Simulation summary

Compound & Symmetry & Method & Result \\
\hline
Fe5Co2Ge & Fmmm & PBE & unit cell volume (Z = 4) 373.4 Å³; volume per atom 11.67 Å³ \\
copper (Cu) & I4/mmm & LDA & unit cell volume 22.00 Å³; number of atoms in the cell 2 \\
TlRbCs$_{2}$O$_{3}$ & C2/m & r2SCAN+rVV10 & unit cell volume 677.6 Å³; number of formula units Z 4; volume per atom 24.20 Å³ \\
HgNa$_{2}$GeS$_{4}$ & I$\bar{4}$2m & vdW-DF & unit cell volume (16 atoms) 428.2 Å³; volume per atom 26.76 Å³ \\
MgPdCs$_{2}$Br$_{6}$ & I4/mmm & PET-MAD-S 1.6 (machine-learned potential) & volume of the unit cell (20 atoms) 644.0 Å³ \\
CaSm2NiO6 & P21/c & r2SCAN & unit cell volume (20 atoms) 244.2 Å³; volume per atom 12.21 Å³ \\
PdNa$_{2}$C$_{2}$ & P$\bar{3}$m1 & PET-OMat-S+D3(BJ) (machine-learned potential) & unit cell volume (5 atoms) 87.75 Å³; volume per atom 17.55 Å³ \\
BaPd & R-3m & r2SCAN & unit cell volume (hexagonal axes) 464.9 Å³; number of formula units Z 6 \\
K4MoO5 & P-1 & r2SCAN & volume of the conventional unit cell 354.0 Å³; number of formula units Z 2 \\
CrNd$_{2}$N$_{3}$S & P4/nmm & r2SCAN & unit-cell volume (Z = 2) 205.9 Å³ \\
KIOF$_{4}$ & P2$_{1}$/m & r2SCAN & unit cell volume (14 atoms) 278.2 Å³ \\
Al$_{4}$NiYSi$_{2}$ & R$\bar{3}$m & r2SCAN & unit-cell volume (hexagonal axes, 24 atoms) 434.2 Å³ \\